Simulation summary

- α-Al2O3 [R-3c], Ge on Al's site next to La on Al's site: HSE Eb (Ge_{Al}^{•} + La_{Al}^{••} -> (Ge_{Al}-La_{Al})^{•••}, positive if bound) -0.30 eV, Eb (Ge_{Al}^{•} + La_{Al}^{•} -> (Ge_{Al}-La_{Al})^{••}, positive if bound) 0.01 eV, Eb (Ge_{Al}^{•} + La_{Al}^{×} -> (Ge_{Al}-La_{Al})^{•}, positive if bound) 0.32 eV, Eb (Ge_{Al}′ + La_{Al}^{×} -> (Ge_{Al}-La_{Al})′, positive if bound) 0.27 eV
- polar orthorhombic hafnium dioxide [No. 29], nearest-neighbor Ti_{Hf}–V_{Hf} pair: HSE (remark: Ti_Hf–v_Hf(+2) can rearrange into a lower defect; the host may rearrange around Ti_Hf–v_Hf(+2); Ti_Hf–v_Hf can rearrange into a lower defect; the host may rearrange around Ti_Hf(+2); v_Hf(0) can rearrange into a lower defect; the host may rearrange around v_Hf(0); v_Hf can rearrange into a lower defect) Eb (Fermi level at the host's own trapped hole's level, positive if bound) 0.62 eV
- CuAu-I ordered GaInAs2 [No. 115], nearest-neighbor C_{As}–C_{As} pair, an ordered alloy: HSE Eb (C_{As}′ + C_{As}′ + 4 h⁺ -> (C_{As}-C_{As})^{••}, positive if bound) 1.49 eV, Eb (C_{As}′ + C_{As}′ -> (C_{As}-C_{As})′′, positive if bound) -0.32 eV
- 2H-WS2 [P63/mmc], C on S's site next to Nb on W's site: HSE Eb (C_{S}^{×} + Nb_{W}′ -> (C_{S}-Nb_{W})′, positive if bound) -0.23 eV, Eb (C_{S}′ + Nb_{W}′ -> (C_{S}-Nb_{W})′′, positive if bound) -0.82 eV